DFT results

CoAgAl2 (P-3m1) | r2SCAN | unit cell volume (4 atoms) 56.85 Å³
TcBr4 (P2/c) | r2SCAN+rVV10 | unit cell volume 287.5 Å³ | number of atoms in the cell 10 | volume per atom 28.75 Å³
Cr4ZnGaN2 (P-6m2) | r2SCAN | unit cell volume 93.12 Å³ | number of formula units Z 1
Ta3N (Immm) | rev-vdW-DF2 | unit cell volume 117.6 Å³ | number of formula units Z 2